First-principles data

formula	symmetry	case	method	result
PbCs$_2$Br$_4$	C2/m	-	PET-OMat-S (machine-learned potential)	formation energy per atom -1.58 eV per atom
SnHg$_2$Se$_4$(110) surface	I$\bar{4}$	terminated by half a plane of Se over Hg, from the bulk band edges	hybrid DFT (HSE06)	CBM depth below vacuum 4.96 eV
InGa3N4	P3m1	electrons	HSE06 + spin-orbit coupling	Seebeck coefficient at 600 K and a carrier concentration of 1e+18 cm⁻³ -360 uV/K; Seebeck coefficient at 600 K and a carrier concentration of 1e+19 cm⁻³ -176 uV/K; Seebeck coefficient at 600 K and a carrier concentration of 1e+20 cm⁻³ -55 uV/K
Ni5Pt6Sb	Immm	-	DFT (r2SCAN)	DOS(E$_F$) (with SOC) 0.85 per eV per atom
InMnAu$_2$	P2/m	-	DFT (r2SCAN)	distance between the nearest gold and manganese atoms 2.77 Å; distance between the nearest gold and indium atoms 2.92 Å
Sr2Nb2O7	Cmcm	-	DFT (r2SCAN)	rate of change of the band gap with pressure 22.0 meV/GPa; theoretical slope of E$_g$ versus the natural logarithm of volume -2.73 eV; theoretical volume deformation potential of the minimum direct band gap -2.51 eV; bulk modulus 124 GPa
Th$_2$MnN$_3$	Immm	-	DFT (r2SCAN)	magnetic moment per atom 0.00 Bohr magnetons per atom
Heusler FeCo2Ge	Fm-3m	Ag substituting for Fe, 1 in 8	PBEsol+DMFT	maximum long-time d-shell magnetic moment in the paramagnetic phase 2.594 Bohr magnetons; largest instantaneous d-electron local moment 2.777 Bohr magnetons